Simulation summary

compound  symmetry  functional  volume per atom [Å³/atom]
Ti6CoBi2  P-62m  r²SCAN  18.3